Q: What does r2SCAN+rVV10 give for K₈Bi₂Te in Immm, no. 71?
A: The electron m* (∥ a) is 0.16 m_0, the electron effective mass along b is 0.16 m_0 and the electron effective mass along the c axis is 0.18 m_0.

Q: What does r2SCAN+rVV10 give for Sr₃Th₂ZrAs₆ in C2/m, no. 12?
A: The shortest Zr–As distance is 2.83 angstrom, the shortest Th–As distance is 2.97 angstrom and the shortest Sr–As distance is 3.11 angstrom.

Task: estimate the r2SCAN meta-GGA result for Pd₈In₂Sb in C2/m, no. 12.
Answer: plasma energy 5.48 eV, √⟨v_F²⟩ 6.67 ×10⁵ m/s, ρ·λ 11.5 ×10⁻¹⁶ Ω m², lowest Drude plasma frequency 5.28 eV, largest intraband plasma frequency 5.78 eV and ρλ along the most favorable axis 10.9 ×10⁻¹⁶ Ω m²

Q: What does r2SCAN meta-GGA give for YMg3Ag2 in C2/m?
A: The real part of the dielectric function at 633 nm is -12 and the imaginary dielectric function ε2(633 nm) is 16.

Q: What does GGA-PBEsol give for MoRu3Cu2 in P4/mmm?
A: The cell volume per atom is 13.2 A^3/atom.

Q: What does r2SCAN, without spin-orbit coupling, over all directions give for RuSb12O20 in I23?
A: The electron effective mass m* is 5.25 m_0.

Task: estimate the r2SCAN+rVV10 result for Y₄As₃Te in P6₃/mmc, no. 194.
Answer: abs. cross section per particle volume (small sphere in water, 400–700 nm) 9.5 μm²/μm³ and abs. cross section per particle volume (small sphere in water, 700–1350 nm) 9.9 μm²/μm³

Q: What does r2SCAN meta-GGA give for MgTi₄ in Immm, no. 71?
A: The resistivity × MFP, worst axis is 60.7 ×10⁻¹⁶ Ω m².

Task: estimate the r2SCAN meta-GGA result for Ca3Ag2Au2 in Cmmm (remark: metallic, and in good metals electrons carry most of the heat).
Answer: ratio of bulk modulus to shear modulus 3.70, longitudinal wave velocity 3.01 km s⁻¹, transverse acoustic velocity 1.34 km s⁻¹, vm 1.52 km s⁻¹, θ_Debye 156 K and κph,min 0.38 W/m-K

Q: What does r2SCAN meta-GGA give for TaPd in P4/nmm, no. 129?
A: The √⟨u²⟩ per Cartesian component for Ta at 298 K is 0.059 angstrom and the √⟨u²⟩ per Cartesian component for Pd at 298 K is 0.072 angstrom.

Task: estimate the PET-MAD-S 1.6+D3(BJ) (machine-learned potential) result for Ba₂Lu₂CuAgS₆ in Amm2, no. 38.
Answer: isotropic shear modulus μ (Hill approximation) 34.21 GPa, Young's modulus (Voigt–Reuss–Hill average) 86.58 GPa, frequency of the highest optical mode at Γ in the computed cell 320.3 cm-1, Poisson's ratio from the Hill-averaged bulk and shear moduli 0.265, longitudinal wave velocity of the polycrystalline aggregate 4.201 km s⁻¹ and polycrystalline transverse sound velocity 2.374 km s⁻¹

Q: What does r2SCAN meta-GGA give for Y₂TiSi₂ in P4/mbm, no. 127?
A: The magnetization M is 0.00 Bohr magnetons per atom.

Task: estimate the r2SCAN meta-GGA result for Nb₃Rh in Pm3̄n, no. 223.
Answer: transition temperature Tc calculated with μ* set to 0.10 1.1 K and transition temperature Tc calculated with μ* set to 0.16 0.20 K

Task: estimate the HSE06 hybrid DFT result for RhAuAg₄ in Pmmm, no. 47.
Answer: ΔHf 0.08 eV per atom

Task: estimate the r2SCAN meta-GGA result for Lu3IrO7 in P21/m.
Answer: magnetization M 0.00 Bohr magnetons per atom

Task: estimate the r2SCAN meta-GGA result for SrCaZnAsP in Cmc21.
Answer: cell volume per atom 24.1 A^3/atom

Task: estimate the HSE06 hybrid DFT result for Ti on Hf's site next to interstitial F in monoclinic HfO2 in P21/c (remark: Ti_Hf–F_i can rearrange into a lower defect; shallow levels aren't counted).
Answer: lowest stable q -3 e

Task: estimate the r2SCAN meta-GGA result for cobalt hopping between interstitial positions in WS₂ in P6₃/mmc, no. 194 (bulk 2H, neutral charge state, unpaired electrons: 1).
Answer: Em in the (0 0 1) plane 1.02 eV

Q: What does r2SCAN+rVV10 with HSE06 band edges give for Au vacancy in K2Au2SnS4 in P-1 (site 2i at 0.47 0.28 0.18)?
A: The (+/-) transition level above the valence band is 0.84 eV and the (+/-) transition level below the conduction band is 1.82 eV.

Q: What does r2SCAN+rVV10 give for SbAs₂ in C2/m, no. 12?
A: The C44 is 10.5 GPa, the C55 is 30.0 GPa, the C66 is 54.4 GPa, the C15 is -10.3 GPa, the C25 is 3.1 GPa and the C35 is -32.0 GPa.

Q: What does r2SCAN+U shifted to the HSE06 gap give for Na₂CaCoO₄ in I4̄, no. 82?
A: The photon energy at which the direct absorption coefficient reaches 1 μm⁻¹ is 2.91 eV, the calculated offset of the absorption onset above the band gap is 0.04 eV, the photon energy at which the direct absorption coefficient reaches 10 μm⁻¹ is 3.31 eV, the α_direct at λ = 589 nm is 0.00 per μm and the theoretical maximum power conversion efficiency of a 0.5 μm thick solar cell from direct absorption is 5.0 %.

Task: estimate the r2SCAN+rVV10 result for BaPtAuBi₂ in P2₁/m, no. 11.
Answer: Bi 6s PDOS per atom integrated over occupied states 1.8, bismuth 6s band centre (filled states only, Fermi level at zero) -11.12 eV, Bi 6p PDOS per atom integrated over occupied states 3.7 and bismuth 6p band centre (filled states only, Fermi level at zero) -3.16 eV

Q: What does r2SCAN+D3(BJ) give for a freestanding sheet of TiSnPtS₆ in R3, no. 146 (1 monolayer)?
A: The cleavage energy Ecl is 0.34 J/m^2.

Q: What does r2SCAN meta-GGA give for alpha-CaAlF₅ (at T = 300 K)?
A: The lattice contribution to the thermal conductivity along a within one grain of size 100 nm is 4.2 W/m-K, the b-axis lattice thermal conductivity of a single 100 nm grain is 2.6 W/m-K and the single-grain lattice thermal conductivity κl (c axis, 100 nm grain) is 4.9 W/m-K.

Q: What does HSE06 hybrid DFT give for Hg₄SiSe₆ in Cc, no. 9?
A: The calculated minimum direct band gap is 0.73 eV, the calculated fundamental gap including spin–orbit effects is 0.65 eV and the calculated direct band gap with SOC is 0.65 eV.

Q: What does MGGAC give for Hf₂SnSSe₅ in P3m1, no. 156 (-1% equibiaxial strain in (0001))?
A: The electron effective mass m* is 0.47 m_0.

Q: What does HSE06 hybrid DFT give for neutral indium on the palladium site (InPd) (site 3 of 3) in Ca₂Pd₄InSb₃ in P4̄m2, no. 115 (30-atom supercell, referenced to the pure elements) (remark: doubtful: it includes the strain energy of another functional's geometry)?
A: The energy of formation is 1.66 eV.

Task: estimate the r2SCAN meta-GGA result for Mg₃Au₁₂Ga in P4/mmm, no. 123.
Answer: ε2^inter(0.5 eV) 101, ε2^inter(0.75 eV) 29, ε2^inter(1 eV) 14, ε2^inter(1.25 eV) 7.5, ε2^inter(1.5 eV) 4.8 and ε2^inter(2 eV) 8.7

Task: estimate the r2SCAN meta-GGA result for Sr₂PdCuAs₄ in Amm2, no. 38.
Answer: energy width ΔE of the hyperbolic window 0.83 eV and mean imaginary dielectric constant ε₂ due to interband transitions at wavelengths of 800 to 2500 nm 20

Task: estimate the HSE06 hybrid DFT result for Pb₄CdS₅ in R3̄m, no. 166.
Answer: cell volume per atom 25.2 A^3/atom

Task: estimate the r2SCAN meta-GGA result for Sc3TaO7 in Cmcm.
Answer: electron effective mass along the c axis 1.1 m_0, electron m* (∥ a) 1.6 m_0 and electron effective mass along b 2.2 m_0

Q: What does HSE06 hybrid DFT give for a defect pair of a substitutional boron dopant and a substitutional boron dopant (BSi–BSi) in diamond cubic Si in Fd3̄m, no. 227?
A: The total magnetisation (charge state 0) is 0 Bohr magnetons and the total magnetisation (charge state -2) is 0 Bohr magnetons.